| formula | functional | remark | result | experiment |
|---|---|---|---|---|
| F-43m InP(110) on R-3m BaTiF6(01-12) | r2SCAN+rVV10 with HSE06 band edges | - | valence offset (film less substrate) 5.31 eV; conduction offset (film less substrate) 0.05 eV | - |
| Fd-3m MgAl2O4(100) on Fm-3m GeTe(100) | r2SCAN+rVV10 with HSE06 band edges | - | valence offset (film less substrate) -4.69 eV; conduction offset (film less substrate) 2.29 eV | - |
| AlAs(100) with a CaS(100) overlayer | r2SCAN+rVV10 with HSE06 band edges | - | valence offset (film less substrate) -1.68 eV; conduction offset (film less substrate) -0.262 eV | - |
| Bi₄O₇(010) with a Li₂Te(111) overlayer | r2SCAN+rVV10 with HSE06 band edges | - | valence offset (film less substrate) 1.31 eV; conduction offset (film less substrate) 2.14 eV | - |
| CuInS₂(110) with a TiNb₃O₆(101̄1) overlayer | r2SCAN+rVV10 with HSE06 band edges | - | valence offset (film less substrate) -0.123 eV; conduction offset (film less substrate) 0.0374 eV | - |
| ZnV₂O₆(001) with a Ca₂SiO₄(100) overlayer | r2SCAN+rVV10 with HSE06 band edges | - | valence offset (film less substrate) 0.18 eV; conduction offset (film less substrate) 2.52 eV | - |
| LiZnN(110) with a KMgF₃(110) overlayer | r2SCAN+rVV10 with HSE06 band edges | - | valence offset (film less substrate) -5.87 eV; conduction offset (film less substrate) 2.02 eV | - |
| SrAu₂O₄(110) with an AgCl(110) overlayer | r2SCAN+rVV10 with HSE06 band edges | - | valence offset (film less substrate) 0.526 eV; conduction offset (film less substrate) -0.244 eV | - |
| BaI₂(100) with a MoO₃(100) overlayer | r2SCAN+rVV10 with HSE06 band edges | - | valence offset (film less substrate) -1.83 eV; conduction offset (film less substrate) -2.52 eV | - |
| SrCl₂(111) with a HfS₂(0001) overlayer | r2SCAN+rVV10 with HSE06 band edges | - | valence offset (film less substrate) 1.18 eV; conduction offset (film less substrate) -3.62 eV | - |
| F-43m CdS(110) on I-42d CdSnAs2(110) | r2SCAN+rVV10 with HSE06 band edges | not checked against measurements | valence offset (film less substrate) -1.35 eV; conduction offset (film less substrate) 0.57 eV | - |
| CaTe(100) with a LiF(100) overlayer | r2SCAN+rVV10 with HSE06 band edges | - | valence offset (film less substrate) -5.92 eV; conduction offset (film less substrate) 3.90 eV | - |
| Ba₂Bi₂O₅(100) with a RbF(100) overlayer | r2SCAN+rVV10 with HSE06 band edges | - | valence offset (film less substrate) -3.04 eV; conduction offset (film less substrate) 1.97 eV | - |
| Mg₃P₂(110) with a HfS₃(001) overlayer | r2SCAN+rVV10 with HSE06 band edges | - | valence offset (film less substrate) -0.05 eV; conduction offset (film less substrate) -0.34 eV | - |
| MnF₂(110) with a Si₂CN₄(100) overlayer | r2SCAN+rVV10 with HSE06 band edges | - | valence offset (film less substrate) -1.04 eV; conduction offset (film less substrate) -0.0842 eV | - |
| Pbam Pb3O4(110) on P63/mmc WSe2(0001) | r2SCAN+rVV10 with HSE06 band edges | - | valence offset (film less substrate) -0.37 eV; conduction offset (film less substrate) -0.05 eV | - |
| Lu₂O₃(110) with a Sc₂O₃(110) overlayer | r2SCAN+rVV10 with HSE06 band edges | - | valence offset (film less substrate) 0.05 eV; conduction offset (film less substrate) 0.02 eV | - |
| F-43m ZnSe(100) on P42/mnm MgF2(100) | r2SCAN+rVV10 with HSE06 band edges | - | valence offset (film less substrate) 5.84 eV; conduction offset (film less substrate) -1.45 eV | - |
| Fm-3m NaF(100) on Pnnm CaBr2(010) | r2SCAN+rVV10 with HSE06 band edges | - | valence offset (film less substrate) -3.10 eV; conduction offset (film less substrate) -0.149 eV | - |
| YAlO₃(001) with a Sr₂B₂O₅(101) overlayer, coincidence cell 3 | r2SCAN+rVV10 with HSE06 band edges | - | valence offset (film less substrate) -0.489 eV; conduction offset (film less substrate) -1.68 eV | - |
| ThOTe(001) with a Rh₂S₃(100) overlayer | r2SCAN+rVV10 with HSE06 band edges | - | valence offset (film less substrate) 0.22 eV; conduction offset (film less substrate) 0.82 eV | - |
| Fd-3m Ge(110) on F-43m GaP(110) | r2SCAN+rVV10 with dielectric-dependent hybrid r2SCAN band edges | - | valence offset (film less substrate) 1.24 eV | the interface of Ge with GaP: valence band offset 0.8 eV (Ge's edge is the higher, Ge overlayer on f substrate, photoemission) |
| C2/c Nb2O5(100) on Cm ScAl3N4(010) [wurtzite (11-20)] | r2SCAN+rVV10 with HSE06 band edges | - | valence offset (film less substrate) -0.706 eV; conduction offset (film less substrate) -1.64 eV | - |
| WS₂(0001) with an Al₅C₃N(0001) overlayer | r2SCAN+rVV10 with HSE06 band edges | - | valence offset (film less substrate) 0.59 eV; conduction offset (film less substrate) 1.38 eV | - |